Simulation summary

Co2Fe2MnNi7 (No. 10) was studied in PBEsol (remark: another spin order may be lower), where its net magnetic moment per f.u. equals 15.45 Bohr magnetons. Within r2SCAN, CaIr5Si3 (No. 11) is found to have a net magnetic moment per f.u. of 0.00 Bohr magnetons. Co3Y (No. 166) was studied in LDA, where its net magnetic moment per f.u. equals 3.22 Bohr magnetons. Within r2SCAN+rVV10, HfS6Zr2 (No. 162) is found to have a net magnetic moment per f.u. of 0.00 Bohr magnetons. Cd2CuTi2Zr (No. 139) was studied in HSE06 (remark: another spin order may be lower), where its net magnetic moment per f.u. equals 3.50 Bohr magnetons. Fe7InC2 (Fm-3m) was studied in PBEsol (remark: another spin order may be lower), where its net magnetic moment per f.u. equals 11.19 Bohr magnetons. Mn2BN (P63/mmc) was studied in r2SCAN, where its net magnetic moment per f.u. equals 0.00 Bohr magnetons. Within r2SCAN, Mo3Tc5Zr4 (No. 187) is found to have a net magnetic moment per f.u. of 0.00 Bohr magnetons. Within r2SCAN, Ag3F7Sc (No. 8) is found to have a net magnetic moment per f.u. of 1.00 Bohr magnetons. Within r2SCAN+U, Fe2O5Sr3 (No. 65) is found to have a net magnetic moment per f.u. of 0.00 Bohr magnetons. Ba2InIrO6 (No. 12) was studied in vdW-DF-C09, where its net magnetic moment per f.u. equals 1.99 Bohr magnetons. IN2Ra2 (No. 15) was studied in r2SCAN+rVV10, where its net magnetic moment per f.u. equals 0.00 Bohr magnetons. CoCu2MnTe4 (No. 111) was studied in r2SCAN, where its net magnetic moment per f.u. equals 0.00 Bohr magnetons. Within HSEsol, BrCl3Zr2 (No. 62) is found to have a net magnetic moment per f.u. of 0.00 Bohr magnetons. Within HSE06, Ca3H2Sn (No. 63) is found to have a net magnetic moment per f.u. of 0.00 Bohr magnetons. LaPd2Ti4 (No. 59) was studied in r2SCAN (remark: the magnetic order is undecided), where its net magnetic moment per f.u. equals 0.26 Bohr magnetons. BLi4N5 (No. 123) was studied in r2SCAN, where its net magnetic moment per f.u. equals 0.00 Bohr magnetons. Co2InNi2Sb (No. 187) was studied in HSE06 (remark: not the ground state), where its net magnetic moment per f.u. equals 3.45 Bohr magnetons. Within r2SCAN, BaBe3O4 (No. 182) is found to have a net magnetic moment per f.u. of 0.00 Bohr magnetons. Cu17IrP9 (No. 119) was studied in r2SCAN, where its net magnetic moment per f.u. equals 0.00 Bohr magnetons. Within HSE06, Sr2CoWO6 (strontium cobalt tungstate) (No. 225) (remark: another spin order may be lower) is found to have a net magnetic moment per f.u. of 3.0 Bohr magnetons. AgIn2SbTe2 (Cm) was studied in r2SCAN+rVV10, where its net magnetic moment per f.u. equals 0.00 Bohr magnetons. Within r2SCAN, Bi2S3 (P21/m) is found to have a net magnetic moment per f.u. of 0.00 Bohr magnetons. Within r2SCAN, LiCoCu2 (P-6m2) (remark: the magnetic order is undecided) is found to have a net magnetic moment per f.u. of 0.00 Bohr magnetons. Bi7LuO44Ti16 (No. 1) was studied in r2SCANh, where its net magnetic moment per f.u. equals 0.00 Bohr magnetons. AlLa4Ru (No. 15) was studied in r2SCAN, where its net magnetic moment per f.u. equals 0.50 Bohr magnetons. As2CaFeNi (No. 119) was studied in r2SCAN, where its net magnetic moment per f.u. equals 0.00 Bohr magnetons. CsH (cesium hydride) (No. 63) was studied in r2SCAN+rVV10, where its net magnetic moment per f.u. equals 0.00 Bohr magnetons. infinite-layer CaFeO2 (No. 123) was studied in WC (remark: other calculations of this phase find no net moment), where its net magnetic moment per f.u. equals 3.14 Bohr magnetons. CaCuGe3 (No. 223) was studied in r2SCAN, where its net magnetic moment per f.u. equals 0.00 Bohr magnetons. KNa(HNO3)4(NO3)2 (P1) was studied in r2SCAN+rVV10, where its net magnetic moment per f.u. equals 0.00 Bohr magnetons. TlSr2BiO6 (C2/m) was studied in r2SCAN, where its net magnetic moment per f.u. equals 0.00 Bohr magnetons.